Computed values

When CaCrOSe (space group Pmn2$_1$) (on the lattice of CaCrOS) is calculated with r2SCAN, the density of states within about 0.4 eV of the Fermi level is 0.500 states/eV per atom and the largest spin moment on one atom is 2.827 μB.

When C14H10Cl2N2 (space group P21/c) is calculated with r2SCAN+rVV10 shifted to the HSE06 gap, the onset of direct absorption at 1 per μm is 3.21 eV, the theoretical onset above band gap is 0.16 eV, the onset of direct absorption at 10 per μm is 3.21 eV, the direct absorption at 589 nm is 0.00 per μm and the efficiency of an ideal solar cell 0.5 μm thick by direct absorption is 2.4 %.